First-principles data

## Sc₂ZrN₃ (space group Immm)
DFT-PBEsol results
energy of formation: -2.1 eV/atom

## BaAg₂SnSe₄ (space group I222), v(Ba), in the growth that favours it most
r2SCAN+rVV10 with HSE06 band edges results
formation energy with Fermi level in mid gap: -0.29 eV

## C₁₀H₂₀Br₂GeS₄ (space group P2/c)
r2SCAN+rVV10 results
shear modulus: 3.8 GPa
Young's modulus: 10.2 GPa
Poisson ratio: 0.35
density: 2.00 g/cm³
hydrostatic bulk modulus: 11.6 GPa
universal anisotropy index: 3.5

## KLi₂OsBr₈ (space group P1̄)
r2SCAN+rVV10 results
energy of formation: -1.0 eV/atom

## NdNi₂Cd₂₀ (space group Fd3̄m)
DFT-r2SCAN results
shear modulus: 27 GPa
Young's modulus: 73 GPa

## Tl₃ZnMn₂F₉ (space group P3̄m1)
r2SCAN+U results
energy of formation: -2.5 eV/atom

## AgPu(PO4)2 (space group P-1)
DFT-r2SCAN results
distance to the next valence band of its spin: 0.10 eV

## Sr₃Pt₂Ga₄ (space group C2/m)
DFT-r2SCAN results
colour CIELAB (L*): 81
colour CIELAB (a*): 1
colour CIELAB (b*): 7
colour CIELAB (C*): 8

## Ca₈AuIn₂ (space group C2/m)
DFT-r2SCAN results
unscreened plasma energy of free electrons: 1.91 eV
least unscreened plasma energy over polarisations: 1.65 eV
lowest plasmon: 10.40 eV
plasmonic quality −ε1/ε2 at 633 nm: 0.59
sunlight absorbed by an opaque piece: 41 %
daylight through a 10 nm film: 38 %

## Ba2ZnBiSb (space group Cmc21)
HSE06 with spin–orbit coupling results
undoped conductivity over relaxation time (300 K): 0.0053 ×10¹⁸ per Ω m s
undoped conductivity over relaxation time (600 K): 0.15 ×10¹⁸ per Ω m s
undoped conductivity over relaxation time (900 K): 0.62 ×10¹⁸ per Ω m s

## ordered Cd₀.₂₅Zn₀.₇₅S₀.₇₅Te₀.₂₅ (space group R3m)
PET-OMat-S (machine-learned potential) results
energy of formation: -0.6 eV/atom

## C₁₆H₁₄O₄S₂ (space group P1̄)
r2SCAN+rVV10 results
electron mass (at 12° from [110]): 12 m_e
electron mass (at 2° from [1−10]): 23 m_e

## ordered Si₀.₇₅Sn₀.₂₅ (space group Fm3̄m)
DFT-PBEsol results
density of states within about 0.2 eV of the Fermi level: 0.537 states/eV per atom
mean Fermi velocity: 12.85 10⁵ m/s

## LaYO3 (space group P-6m2)
DFT-r2SCAN results
volume: 21 Å³/atom

## Sc5Mg2Pd2Au (space group P4/mbm)
DFT-r2SCAN results
interband ε2 (0.5 eV): 78
interband ε2 (0.75 eV): 57
interband ε2 (1 eV): 37
interband ε2 (1.25 eV): 22
interband ε2 (1.5 eV): 18
interband ε2 (2 eV): 16

## CaMnOS (space group P6₃mc)
DFT-r2SCAN results
hole mass (in the ab plane): 7.2 m_e
hole mass (along c): 8.3 m_e

## Rb₂PdI₂Br₄ (space group I4/mmm)
r2SCAN+rVV10 results
energy of formation: -1.1 eV/atom

## SiP2O7 (space group P63/m), B on Si's site
r2SCAN with HSE06 band edges results
remark: further charges may be stable
zero phonon line (electron capture at charge 0): 5.87 eV
relaxation energy (electron capture at charge 0): 1.15 eV
mean phonon energy (electron capture at charge 0): 107 meV
classical barrier to nonradiative capture (electron capture at charge 0): 4.82 eV
emission peak if radiative (electron capture at charge 0): 4.71 eV
emission width at 300 K (electron capture at charge 0): 0.84 eV

## MnIr₄CuCd₂ (space group P4/mmm)
DFT-r2SCAN results
volume: 15 Å³/atom

## Cd₃S₂Te (space group Fdd2), (010) facet, 12.8 Å film
DFT-r2SCAN results
calculated band gap: 1.7 eV

## Ni₃GaTe₂ (space group P6₃/mmc)
r2SCAN+rVV10 results
electrons per atom (filled shells, Ni 3d): 8.9
band centre from the Fermi level (filled shells, Ni 3d): -2.09 eV
electrons per atom (filled shells, Ga 4s): 1.3
band centre from the Fermi level (filled shells, Ga 4s): -7.42 eV
electrons per atom (filled shells, Ga 4p): 2.4
electrons per atom (filled shells, Te 5s): 1.8

## SrMgPt₄Sn₂ (space group R3̄m), +1.5% uniaxial strain along [0001]
DFT (LDA) results
density of states within about 0.2 eV of the Fermi level: 0.358 states/eV per atom

## GaCl3 (space group P-1), at 2 GPa
HSE06+D3 results
onset of strong absorption (10 per μm): 6.253 eV
reflectance at 589 nm: 8.021 %
refractive index at 589 nm: 1.790
extinction coefficient at 589 nm: 0.000
refractive index at 193 nm: 2.279
extinction coefficient at 193 nm: 0.219

## Y₂MgTe₄ (space group Fd3̄m)
an optimally tuned hybrid (PBE-based, with a spin-orbit correction) results
calculated excess of the least direct gap over the band gap, by the optimally tuned hybrid: 0.00 eV

## NaZnAs (space group P4/nmm)
DFT-HSE06 results
calculated band gap: 1.3 eV

## CaGaC₃ (space group P6/mmm)
DFT-r2SCAN results
shear modulus: 81 GPa
Young's modulus: 198 GPa

## MgCoMnF₆ (space group P3̄1c)
r2SCAN+U results
elastic constant (C11): 160 GPa
elastic constant (C12): 80.1 GPa
elastic constant (C13): 75.1 GPa
elastic constant (C33): 105 GPa
elastic constant (C44): 50.4 GPa
elastic constant (C15): 4.1 GPa

## Zn₄B₆O₁₂Te (space group I4̄3m), electrons
HSE06 with spin–orbit coupling results
Seebeck coefficient at 600 K (doping 1e+18 per cm³): -478 μV/K
Seebeck coefficient at 600 K (doping 1e+19 per cm³): -283 μV/K
Seebeck coefficient at 600 K (doping 1e+20 per cm³): -114 μV/K

## Ru₅Ge (space group P3̄m1), on the lattice of Fe5Ge
DFT-PBEsol results
remark: without LO-TO splitting
top optical phonon: 365 cm-1

## Ir₅CoAl₄ (space group P4/mmm), at 10 GPa
DFT-PBEsol results
net moment: 0.3 μB/atom

## titanium nitride (100) [Fm3̄m] grown on potassium lanthanum sulfide (101̄4) [R3̄m]
r2SCAN+rVV10 results
remark: this method failed a lab check: work of separation
work of separation: 0.607 J/m²

## BaCuSb₂ (space group P4/nmm), 121Sb Mössbauer spectrum
r2SCAN+rVV10 results
mean isomer shift against InSb: -0.31 mm/s